{"formula": "orthorhombic Sc7AsS5", "sg": "Cmcm", "xc": "HSE06", "largest unsigned sphere-projected magnetic moment among scandium sites [Bohr magnetons]": 0.11}
{"formula": "Mg2NbO3", "sg": "P-3m1", "xc": "PET-OMat-S (machine-learned potential)", "incompressibility [GPa]": 186}
{"formula": "PdCu6Ga", "sg": "P-6m2", "xc": "r2SCAN", "Bader partial charge averaged over Pd sites [e]": -0.43, "Bader partial charge averaged over Cu sites [e]": 0.03, "Bader partial charge averaged over Ga sites [e]": 0.25}
{"formula": "FeVO3", "sg": "Pna21", "xc": "r2SCAN", "formation energy per atom [eV per atom]": -2.16}
{"formula": "monoclinic Na2CrV2Se6", "sg": "C2/m", "xc": "r2SCAN", "Drude plasma frequency [eV]": 0.62, "r.m.s. Fermi speed [×10⁵ m/s]": 1.14, "ρ·λ [×10⁻¹⁶ Ω m²]": 158, "lowest free-carrier plasma energy [eV]": 0.32, "largest principal plasma frequency [eV]": 0.74, "best-axis ρλ [×10⁻¹⁶ Ω m²]": 117}
{"formula": "VFe3Pt12", "sg": "P4/mmm", "xc": "r2SCAN", "magnetic moment per atom [μB per atom]": 0.38}
{"formula": "trigonal Ba3ScSbTeS3", "sg": "P-3", "xc": "r2SCAN+rVV10", "shear elastic modulus [GPa]": 19, "tensile modulus [GPa]": 49}
{"formula": "Hf10Si7", "sg": "P-31m", "xc": "r2SCAN", "C_abs/V of a small sphere in water (400–700 nm) [μm²/μm³]": 14, "C_abs/V of a small sphere in water (700–1350 nm) [μm²/μm³]": 5.8}